At the rev-vdW-DF2 level, HgHI in P1 shows a unit cell volume (6 atoms) of 184.4 Å³.